Simulation summary

- Zr6ON (space group R32, rhombohedral), (10-11) face, a half layer of Zr termination above N, Zr and Zr: r²SCAN work function φ 3.17 eV
- CaAu2Al (space group Pnma, orthorhombic), (100) face, thickness t = 3.7 Å: r²SCAN work function φ 3.74 eV